Computed values

seligmannite CuPbAsS3 | r2SCAN+D4 | conventional cell volume 545.3 Å³ | number of atoms in the cell 24
Ga2AlCo2 [P-3m1] | r2SCAN+rVV10 | unit cell volume 66.02 Å³ | number of formula units Z 1